- Ru2SiB2 [I4/mmm]: DFT (r2SCAN) interband part of Im ε(ω) at a photon energy of 0.5 eV 13, interband part of Im ε(ω) at a photon energy of 0.75 eV 15, interband part of Im ε(ω) at a photon energy of 1 eV 14, interband part of Im ε(ω) at a photon energy of 1.25 eV 11, interband part of Im ε(ω) at a photon energy of 1.5 eV 9.5, interband part of Im ε(ω) at a photon energy of 2 eV 9.1
- ordered Cs0.5Rb1.5Se [P-4m2]: DFT (r2SCAN) formation energy from the elements -1.26 eV per atom
- Tl3La2NdSe6 [C2/m]: r2SCAN+rVV10 formation energy from the elements -1.62 eV per atom
- La3Se2S [P-3m1]: r2SCAN+rVV10 La 5d PDOS per atom integrated over occupied states 2.1, La 4f PDOS per atom integrated over occupied states 0.2, occupied La 4f band centre relative to EF -2.31 eV, Se 4p PDOS per atom integrated over occupied states 4.4, occupied Se 4p band centre relative to EF -4.43 eV, S 3p PDOS per atom integrated over occupied states 4.5
- CaLaIrO6 [P-31c]: DFT (r2SCAN) atomization energy per atom with SOC 5.34 eV per atom
- C22H32N2O5 [P1]: r2SCAN+rVV10 elastic tensor component C44 3.8 GPa, elastic tensor component C55 3.6 GPa, elastic tensor component C66 1.8 GPa, elastic tensor component C14 0.3 GPa, elastic tensor component C15 -1.7 GPa, elastic tensor component C16 -0.7 GPa
- PtInSi [F-43m]: DFT (r2SCAN) electronic DOS in a window of about ±0.2 eV centered on the Fermi energy 0.335 states/eV per atom, mean magnitude of the group velocity on the Fermi surface 9.566 10⁵ m/s, unscreened plasma energy averaged over polarisation directions 6.841 eV, direction-averaged resistivity scaling figure of merit (ρ0λ) 11.30 10⁻¹⁶ Ω m²
- Ba2Cu5F14 [C2/c]: DFT (r2SCAN) magnetic moment 0.00 Bohr magnetons per atom
- Sc4IrAl3 [Pmmm]: DFT (r2SCAN) CIELAB lightness 80, CIELAB red-green coordinate a* -1, CIE b* 2, CIELAB chroma 2
- La4InSnN [Cmcm]: DFT (r2SCAN) In-site Vzz -0.25 ×10²¹ V/m², indium electric field gradient (EFG) asymmetry parameter 0.48, unsigned quadrupole coupling constant (QCC) of In 4.59 MHz, highest ν_NQR(In) 0.751 MHz, Sn-site Vzz -6.98 ×10²¹ V/m², tin electric field gradient (EFG) asymmetry parameter 0.32
- Li2EuHfF8 [I-4]: hybrid DFT (HSE06) theoretical Eg (direct) 3.21 eV, theoretical band gap in the presence of spin-orbit coupling 2.93 eV
- Zr3Pt4Sb4 [I-42m]: r2SCAN with spin–orbit coupling (remark: The undoped crystal's own electrons and holes change the coefficient by 10 μV/K or more up to 10¹⁸ per cm³ at 900 K, and the second set's often at heavier doping and lower temperature too. Those values hang on the gap, and on giving electrons and holes the same relaxation time. HSE06 gives these bands a gap of 1.31 eV) σa/τ (undoped, 600 K) 0.00014 ×10¹⁸ per Ω m s, σa/τ (undoped, 900 K) 0.011 ×10¹⁸ per Ω m s, intrinsic electrical conductivity in the c direction divided by the relaxation time at 600 K 0.00014 ×10¹⁸ per Ω m s, intrinsic electrical conductivity in the c direction divided by the relaxation time at 900 K 0.010 ×10¹⁸ per Ω m s
- La2CoO5 [P1]: r2SCAN+U theoretical Eg (direct) 0.64 eV
- SrLaGaO4 (strontium lanthanum gallate) [I4mm], Pr_La, in the growth regime where the defect forms most readily: r2SCAN with HSE06 band edges (remark: further charges may be stable) defect formation energy of the 0 charge state for EF at the valence band edge -0.07 eV
- Ca2ZrTiGe2O10 [P-1], electron transport: r2SCAN with spin–orbit coupling Seebeck coefficient at 900 K and a carrier concentration of 1e+18 cm⁻³ -781 μV/K, Seebeck coefficient at 900 K and a carrier concentration of 1e+19 cm⁻³ -582 μV/K, Seebeck coefficient at 900 K and a carrier concentration of 1e+20 cm⁻³ -384 μV/K, Seebeck coefficient at 900 K and a carrier concentration of 1e+21 cm⁻³ -182 μV/K
- BaSnS3 [Pnma]: r2SCAN with spin–orbit coupling (remark: The undoped crystal's own electrons and holes change the coefficient by 10 μV/K or more up to 10¹⁸ per cm³ at 900 K, and the second set's often at heavier doping and lower temperature too. Those values hang on the gap, and on giving electrons and holes the same relaxation time. r2SCAN usually makes a gap too narrow) intrinsic electron or hole concentration at 600 K 2.6e+15 cm⁻³, intrinsic electron or hole concentration at 900 K 2.1e+17 cm⁻³
- monoclinic hafnium dioxide [P2_1/c], Ca_Hf–Cu_i complex: PBE0 (remark: the host may rearrange around Ca_Hf(0)) association energy for (Ca_Hf–Cu_i)[2+] from Ca_Hf[0] + Cu_i[2+] (energy released on pairing) 0.34 eV
- BaMnO2Br [Cmcm], at T = 600 K: r2SCAN+U κph ∥ a 1.9 W m⁻¹ K⁻¹, lattice thermal conductivity along the b axis 0.68 W m⁻¹ K⁻¹, LTC along the c-axis 4.6 W m⁻¹ K⁻¹
- La4Y2O9 [P-3m1]: DFT (PBEsol) formation energy from the elements -3.49 eV per atom
- ZrAgAu [Imm2]: DFT (r2SCAN) incompressibility 136 GPa
- Na5WO6 [C2/m]: DFT (r2SCAN) ρλ along the worst axis 412 ×10⁻¹⁶ Ω m², spin polarization of the current -100 %
- Ca6Pd3Cu [P2_1/m]: DFT (r2SCAN) N_3d(EF) of Ca in states/(eV·Ca atom) 0.39, N_4d(EF) of Pd in states/(eV·Pd atom) 0.081, N_3d(EF) of Cu in states/(eV·Cu atom) 0.055
- In6Ga2SeS7 [Pm]: r2SCAN+rVV10 formation energy from the elements -0.69 eV per atom
- Sr2BiAlTe5 [Cmc2_1]: r2SCAN+rVV10 CBM effective mass 0.34 m₀
- Rb2Dy2US6 [C2/m]: r2SCAN+rVV10 (remark: 4f levels left out) E_hull 7 meV atom⁻¹, volumetric mass density 4.76 g/cm3, M_tot (excl. 4f) 0.00 μB per formula unit
- Pt2AuZn [P4/mmm]: r2SCAN+rVV10 electronic DOS in a window of about ±0.4 eV centered on the Fermi energy 0.644 states/eV per atom
- Pd2AuSn [Fm-3m]: vdW-DF3-opt2 mean atomic volume 16.8 Å³/atom
- TiNi4Ge [C2/m]: hybrid DFT (HSE06) theoretical band gap Eg 0.00 eV
- Ba6Ti5OS15 [C222_1]: r2SCAN shifted to the HSE06 gap n(0) 2.77, clamped-ion dielectric permittivity ε(∞) 7.68, index of refraction at 589 nm 3.36, double refraction at long wavelengths 0.136, birefringence (λ = 589 nm) 0.398, photon energy at which the direct absorption coefficient reaches 1 μm⁻¹ 1.57 eV
- Sc8Zr2ZnHg [I4/mmm], uniaxial strain ∥ [110]: +2%, transverse dimensions constant: DFT (r2SCAN) (remark: without LO-TO splitting) highest phonon wavenumber at q = 0 (without LO–TO splitting) 221 1/cm
- CsOH (caesium hydroxide) [Pnma]: r2SCAN shifted to the HSE06 gap n(0) 1.66, clamped-ion dielectric permittivity ε(∞) 2.76, index of refraction at 589 nm 1.68, double refraction at long wavelengths 0.006, birefringence (λ = 589 nm) 0.007, Abbe number 46
- Al2VS4 [R-3m]: r2SCAN+rVV10 mean atomic volume 19.9 Å³/atom